Calculated properties

SevenNet-l3i5 (machine-learned potential) gives rock-salt YN a unit-cell volume (8 atoms) of 119.2 Å³ and a volume per atom of 14.90 Å³.